Q: What does PBEsol give for the intermetallic LaScAgGa(110) surface in F4̄3m, #216 (5.1 Å film)?
A: The surface energy γ is 0.95 J/m².

Q: What does r2SCAN+rVV10 give for Ag₂HgSnTe₃S in Cm, #8?
A: The incompressibility is 40 GPa.

Task: estimate the r2SCAN+rVV10 result for Cu₂CrS₄ (copper chromium sulfide) in I4̄2m, #121 (at 600 K).
Answer: phonon frequency at 50% of cumulative κ_lat (grain size 100 nm) 67 cm-1 and phonon frequency at 90% of cumulative κ_lat (grain size 100 nm) 154 cm-1

Task: estimate the HSE06 result for Ru2PtNi in Pmmm.
Answer: calculated band gap Eg 0.00 eV

Task: estimate the r²SCAN result for intermetallic Rh₃Ir₂Zn in P4/mmm, #123.
Answer: mean interband ε″ (800–2500 nm) 79

Task: estimate the r²SCAN result for Ti₂Mn₃Si (titanium manganese silicide) in P6₃/mmc, #194.
Answer: average volume per atom 13.5 Å³/atom

Q: What does SOGGA give for W₂ReS₃Se₃ in Cm, #8 (remark: doubtful: it includes the strain energy of another functional's geometry)?
A: The enthalpy of formation is -0.57 eV per atom.

Task: estimate the r2SCAN+rVV10 result for KW3Te3 in P63/m.
Answer: incompressibility 37 GPa

Q: What does r²SCAN give for La2Pt4InAl3 in P-4m2?
A: The mean Bader charge on lanthanum atoms is 1.66 e, the mean Bader charge on platinum atoms is -2.24 e, the mean Bader charge on indium atoms is 0.38 e and the mean Bader charge on aluminum atoms is 1.76 e.

Q: What does r2SCAN shifted to the HSE06 gap with spin–orbit coupling give for Pb₂Br₃F in C2/m, #12?
A: The index of refraction along b at a wavelength of 589 nm is 2.32, the principal refractive index at 589 nm (axis inclined 5° to c) is 2.33 and the principal refractive index at 589 nm (axis close to the bc-plane normal) is 2.34.

Q: What does r²SCAN give for Na₂MoReO₆ (sodium molybdenum rhenium oxide) in P2₁/c, #14?
A: The Weiss constant θ is -459 K.

Task: estimate the r²SCAN result for LaAl₂Ge₂ (lanthanum aluminum germanide) in P3̄m1, #164.
Answer: modulus of rigidity 38.8 GPa, modulus of elasticity 99.0 GPa, Poisson's ratio σ 0.27, density 4.99 g/cm^3, bulk modulus 72.7 GPa and universal anisotropy factor AU 0.89